Calculated properties

- tetragonal Mo2BiAgO8 (space group #119), positive charge carriers (holes): r²SCAN + spin-orbit coupling Seebeck coefficient at 900 K (doping 1e+18 per cm³) 771 μV/K, Seebeck coefficient at 900 K (doping 1e+19 per cm³) 573 μV/K, Seebeck coefficient at 900 K (doping 1e+20 per cm³) 374 μV/K, Seebeck coefficient at 900 K (doping 1e+21 per cm³) 172 μV/K